## HfSSe2 (space group P2_1/m, No. 11)
optB86b-vdW results
net moment: 0.00 μB per atom